Calculated properties

- FeSi-type ruthenium monosilicide (space group P213, cubic), ε_[110] = -0.5%, uniaxial: PET-MAD-S 1.6 (machine-learned potential) lowest optical-branch frequency at the BZ center (negative for an imaginary mode) 135.6 cm-1
- Ta-Pd compound TaPd2 (space group Immm, orthorhombic): optPBE-vdW lowest optical-branch frequency at the BZ center (negative for an imaginary mode) 112.8 cm-1